DFT results

Ag2ZnSiSe4 (I-4), F_Se, in the growth that favours it most
functional: r2SCAN with HSE06 band edges
formation energy with the Fermi level at midgap: 1.30 eV

CaAl2Te4 (calcium aluminum telluride) (P4/nbm), V_Te, in the growth that favours it most
functional: r2SCAN+rVV10 with HSE06 band edges
formation energy with the Fermi level at midgap: 2.02 eV

Cu2ZnSnSe3S (P1), V_S, in the growth that favours it most
functional: r2SCAN with HSE06 band edges
remark: further charges may be stable
formation energy with the Fermi level at midgap: 1.25 eV

sillimanite (Al2SiO5) (Pnma), N on O's site, site 8d at 0.22 0.01 0.87, in the growth that favours it most
functional: r2SCAN with HSE06 band edges
remark: further charges may be stable
formation energy with the Fermi level at midgap: 1.81 eV

TlLaGeSe4 (Pbca), V_Se, site 8c at 0.09 0.66 0.7, in the growth that favours it most
functional: r2SCAN+rVV10 with HSE06 band edges
remark: further charges may be stable
formation energy with the Fermi level at midgap: 0.93 eV

Ca2Ge7O16 (P-4b2), interstitial H, in the growth that favours it most
functional: r2SCAN with HSE06 band edges
formation energy with the Fermi level at midgap: 0.17 eV

magnesium imide (MgNH) (P6/m), V_N, site 6j at 0.14 0.63 0, in equilibrium with the phases into which the crystal would decompose
functional: r2SCAN with HSE06 band edges
remark: further charges may be stable
formation energy with the Fermi level at midgap: 0.14 eV

ullmannite-type BiIrSe, S_Se, in the growth that favours it most
functional: r2SCAN with HSE06 band edges
formation energy with the Fermi level at midgap: 0.09 eV

Sr5Ga6O14 (strontium gallium oxide) (P21/c), V_Ga, site 4e at 0.39 0.06 0.21, in the growth that favours it most
functional: r2SCAN with HSE06 band edges
remark: further charges may be stable
formation energy with the Fermi level at midgap: 3.30 eV

Sr3Ta6Si4O26 (P-62m), F_O, site 3f at 0.78 0 0, in the growth that favours it most
functional: r2SCAN with HSE06 band edges
remark: further charges may be stable
formation energy with the Fermi level at midgap: -1.68 eV

BeSiAsP (Cc), Si_Be, in the growth that favours it most
functional: r2SCAN with HSE06 band edges
remark: further charges may be stable
formation energy with the Fermi level at midgap: 1.10 eV

Sr2ZrO4 (strontium zirconium oxide) (Pbam), O_i, in the growth that favours it most
functional: r2SCAN with HSE06 band edges
remark: further charges may be stable
formation energy with the Fermi level at midgap: 0.65 eV

tetragonal zirconia, S_O, in the growth that favours it most
functional: r2SCAN with HSE06 band edges
remark: further charges may be stable
formation energy with the Fermi level at midgap: 2.83 eV

C7H14ClN10NdO6 (P-1), V_H, site 2i at 0.48 0.34 0.74, in equilibrium with the phases into which the crystal would decompose
functional: r2SCAN+rVV10 with HSE06 band edges
remark: further charges may be stable
formation energy with the Fermi level at midgap: 1.11 eV

K8At5Br3 (R-3m), At_Br, in the growth that favours it most
functional: r2SCAN+rVV10 with HSE06 band edges
formation energy with the Fermi level at midgap: -0.01 eV

HP2-silicon disulfide, Cl_S, site 4e at 0.41 0.14 0.58, in the growth that favours it most
functional: r2SCAN with HSE06 band edges
formation energy with the Fermi level at midgap: 1.24 eV

RbSmO2 (rubidium samarium oxide) (R-3m), C_O, in the growth that favours it most
functional: r2SCAN with HSE06 band edges
remark: further charges may be stable
formation energy with the Fermi level at midgap: 4.68 eV

silver tetraiodomercurate (Ag2HgI4) (P-42m), Li_Hg, in equilibrium with the phases into which the crystal would decompose
functional: r2SCAN+rVV10 with HSE06 band edges
remark: further charges may be stable
formation energy with the Fermi level at midgap: 0.36 eV

Ga3AlN4 (P-43m), Si on Ga's site, in the growth that favours it most
functional: r2SCAN with HSE06 band edges
formation energy with the Fermi level at midgap: -0.57 eV

Mg2Cd3Se5 (I-4m2), F on Se's site, site 4f at 0 0.5 0.65, in the growth that favours it most
functional: r2SCAN+rVV10 with HSE06 band edges
remark: further charges may be stable
formation energy with the Fermi level at midgap: 1.12 eV

PbZrO4 (lead zirconium oxide) (I41/a), V_O, in equilibrium with the phases into which the crystal would decompose
functional: r2SCAN with HSE06 band edges
remark: further charges may be stable
formation energy with the Fermi level at midgap: 0.09 eV

C14H13N5O5 (P-1), V_H, site 2i at 0.32 0.48 0.48, in equilibrium with the phases into which the crystal would decompose
functional: r2SCAN+rVV10 with HSE06 band edges
remark: further charges may be stable
formation energy with the Fermi level at midgap: 0.92 eV

kesterite Cu2BeSnSe4, Sb_Sn, in the growth that favours it most
functional: r2SCAN with HSE06 band edges
formation energy with the Fermi level at midgap: 0.84 eV

PbSnTe2 (lead tin telluride) (R3m), Sn_Pb, in the growth that favours it most
functional: r2SCAN+rVV10 with HSE06 band edges
remark: further charges may be stable
formation energy with the Fermi level at midgap: 0.02 eV

LaBiOS2 (P4/nmm), O vacancy, in the growth that favours it most
functional: r2SCAN+rVV10 with HSE06 band edges
remark: further charges may be stable; The perfect crystal gains by a distortion that a defect or a carrier set off in another calculation, so it is probably unstable at 0 K, and these numbers are for the undistorted form
formation energy with the Fermi level at midgap: -0.88 eV

Se2S (C2), Cl_S, in the growth that favours it most
functional: r2SCAN+rVV10 with HSE06 band edges
formation energy with the Fermi level at midgap: 1.33 eV

ordered Hf0.875Ti0.125O2 (P1), Al_Hf, site 1a at 0.01 0.52 0.06, in the growth that favours it most
functional: r2SCAN with HSE06 band edges
remark: further charges may be stable
formation energy with the Fermi level at midgap: 0.92 eV

SrZr(PO4)2 (P-1), interstitial Sr, in the growth that favours it most
functional: r2SCAN with HSE06 band edges
remark: further charges may be stable
formation energy with the Fermi level at midgap: 1.52 eV

magnesium phosphide (Mg3P2) (Ia-3), Al_Mg, in the growth that favours it most
functional: r2SCAN with HSE06 band edges
formation energy with the Fermi level at midgap: 0.00 eV

Bi2Se2S (Pnma), Se_i, in the growth that favours it most
functional: r2SCAN+rVV10 with HSE06 band edges
formation energy with the Fermi level at midgap: 1.26 eV

K2Na4Be2O5 (potassium sodium beryllium oxide) (P42/mnm), N_O, site 8j at 0.23 0.23 0.36, in the growth that favours it most
functional: r2SCAN with HSE06 band edges
formation energy with the Fermi level at midgap: 1.77 eV

boron disulfide (BS2) (P21/c), Cl_S, site 4e at 0.24 0.03 0.27, in the growth that favours it most
functional: r2SCAN+rVV10 with HSE06 band edges
formation energy with the Fermi level at midgap: 1.91 eV